Ti in P6/mmm was studied in PBEsol, where its volume of the conventional unit cell (3 atoms) equals 49.41 Å³ and its volume per atom equals 16.47 Å³.

Ga4PAs3 in P-4m2 was studied in PET-OMat-S (machine-learned potential), where its volume of the conventional unit cell equals 184.4 Å³ and its number of formula units Z equals 1.

La₃In₂Ge in P3̄m1, No. 164 was studied in optPBE-vdW, where its volume of the conventional unit cell equals 177.6 Å³ and its number of atoms in the cell equals 6.

SbSeS in C2/m, No. 12 was studied in vdW-DF-C09, where its volume of the conventional unit cell (24 atoms) equals 588.5 Å³ and its volume per atom equals 24.52 Å³.

Within r2SCAN, pyrite-type OsTe₂ is found to have a volume of the conventional unit cell (Z = 4) of 267.2 Å³.

Cs₂YAgCl₆ in Fm3̄m, No. 225 was studied in PBEsol, where its volume of the conventional unit cell (Z = 4) equals 1181 Å³.

Within r2SCAN, Zr5C4O in R-3m is found to have a volume of the conventional unit cell (hexagonal axes) of 388.5 Å³, a number of formula units Z of 3 and a volume per atom of 12.95 Å³.

SrPbHgCl₆ in P3̄1c, No. 163 was studied in r²SCAN+rVV10, where its volume of the conventional unit cell equals 532.4 Å³ and its number of formula units Z equals 2.

Within PBEsol, CaCdO₂ in P4/mmm, No. 123 is found to have a volume of the conventional unit cell of 52.69 Å³ and a number of formula units Z of 1.

Within HSE06, Mo₂WH₃ in Cmcm, No. 63 is found to have a volume of the conventional unit cell (Z = 4) of 206.5 Å³.

WO3 in Cmcm was studied in revPBE, where its volume of the conventional unit cell (Z = 4) equals 232.2 Å³.

ZrGe in Pnma, No. 62 was studied in r2SCAN, where its volume of the conventional unit cell equals 150.5 Å³ and its number of atoms in the cell equals 8.

Pb2SnS3 in Immm was studied in LDA, where its volume of the conventional unit cell (12 atoms) equals 295.7 Å³.

Zn4InGaO7 in P63/mmc was studied in PBEsol, where its volume of the conventional unit cell (26 atoms) equals 307.2 Å³.

Nb₂MoS₄Se₂ in P6̄m2, No. 187 was studied in rev-vdW-DF2, where its volume of the conventional unit cell (Z = 1) equals 180.3 Å³ and its volume per atom equals 20.04 Å³.

WIrCu in I4mm, No. 107 was studied in r²SCAN+rVV10, where its volume of the conventional unit cell (Z = 2) equals 83.27 Å³ and its volume per atom equals 13.88 Å³.

Within r2SCAN, SrAu₃Al₄ in P4/mmm, No. 123 is found to have a volume of the conventional unit cell of 161.1 Å³ and a number of formula units Z of 1.

InZr₂N₂ in P4/nmm, No. 129 was studied in r2SCAN, where its volume of the conventional unit cell equals 153.9 Å³ and its number of atoms in the cell equals 10.

Within PET-OMat-S (machine-learned potential), Ni6Zn2C in Fm-3m is found to have a volume of the conventional unit cell (36 atoms) of 388.7 Å³.

TiNbN₂ in I4₁/amd, No. 141 was studied in PBE, where its volume of the conventional unit cell (16 atoms) equals 163.5 Å³.

Within PET-OMat-S (machine-learned potential), GdTh₂Fe₉ in R3m, No. 160 is found to have a volume of the conventional unit cell (hexagonal axes) of 561.1 Å³, a number of formula units Z of 3 and a volume per atom of 15.59 Å³.

TiSb₂ in I4/mcm, No. 140 was studied in vdW-DF2, where its volume of the conventional unit cell equals 300.1 Å³, its number of atoms in the cell equals 12 and its volume per atom equals 25.01 Å³.

Ag4ICl3 in Pm-3m was studied in PBEsol, where its volume of the conventional unit cell equals 176.7 Å³, its number of formula units Z equals 1 and its volume per atom equals 22.08 Å³.

Pb₃S in P3, No. 143 was studied in r²SCAN+rVV10, where its volume of the conventional unit cell (72 atoms) equals 2071 Å³.

Within PET-OMat-S (machine-learned potential), TiCr3N2 in Imm2 (remark: doubtful: it relaxed to a cell whose proportions differ from the given one's by over 8%) is found to have a volume of the conventional unit cell (Z = 2) of 126.3 Å³.

Sc4Ag2MgAl in R-3m was studied in r2SCAN, where its volume of the conventional unit cell (hexagonal axes) equals 496.8 Å³, its number of formula units Z equals 3 and its volume per atom equals 20.70 Å³.

Within r²SCAN+rVV10, Ba₂PdGe in R3m, No. 160 is found to have a volume of the conventional unit cell (hexagonal axes, Z = 3) of 462.3 Å³.

Within MACE-MPA-0 (machine-learned potential), MgBi₂ in Cmcm, No. 63 is found to have a volume of the conventional unit cell (Z = 4) of 349.4 Å³ and a volume per atom of 29.12 Å³.

Within PBE, MgTe in F4̄3m, No. 216 is found to have a volume of the conventional unit cell of 274.9 Å³ and a number of atoms in the cell of 8.

Within r2SCAN, Mg₃RuO₆ in R3̄, No. 148 is found to have a volume of the conventional unit cell (hexagonal axes, 60 atoms) of 640.8 Å³.

Ba₂Ca₂Rh₃H₁₂ in Fmmm, No. 69 was studied in PBEsol, where its volume of the conventional unit cell (Z = 4) equals 855.8 Å³.

RuPtCuAl in Pmmm, No. 47 was studied in PBEsol, where its volume of the conventional unit cell (Z = 1) equals 52.70 Å³.